Calculated properties

orpiment (As2S3), Se_As, site 4e at 0.1 0.31 0.23 by r2SCAN+rVV10 with HSE06 band edges => unpaired electrons (charge +1) 0.00, unpaired electrons (charge 0) 1, unpaired electrons (charge -1) 0.00
SrCrO4 (space group I41/a), interstitial O by r2SCAN with HSE06 band edges (remark: further charges may be stable) => unpaired electrons (charge +2) 2, unpaired electrons (charge 0) 0.00, unpaired electrons (charge -2) 0.00
YAB (YAl3(BO3)4) (space group R32), N on O's site, site 9e at 0.41 0 0.5 by r2SCAN with HSE06 band edges (remark: further charges may be stable) => unpaired electrons (charge 0) 1, unpaired electrons (charge -1) 0.00
Sm2CoScO6 (space group P21/c, monoclinic), N_O, site 4e at 0.14 0.21 0.45 by r2SCAN with HSE06 band edges => unpaired electrons (charge +1) 2, unpaired electrons (charge 0) 1, unpaired electrons (charge -1) 0.00
Bi3In5S12 (space group C2/m, monoclinic), N_S, site 4i at 0.19 0 0.35 by r2SCAN with HSE06 band edges => unpaired electrons (charge +3) 2, unpaired electrons (charge -1) 0.00
ScOCl (space group Pmmn, orthorhombic), O_Cl by r2SCAN+rVV10 with HSE06 band edges => unpaired electrons (charge +1) 0.00, unpaired electrons (charge 0) 1, unpaired electrons (charge -1) 0.00
Mg3Al14O24 (space group Cm), N on O's site, site 2a at 0.92 0 0.3 by r2SCAN with HSE06 band edges => unpaired electrons (charge 0) 1, unpaired electrons (charge -1) 0.00
ScAlTeO6 (space group P-31c, trigonal), V_O by r2SCAN with HSE06 band edges (remark: further charges may be stable) => unpaired electrons (charge +2) 0.00, unpaired electrons (charge +1) 1, unpaired electrons (charge 0) 0.00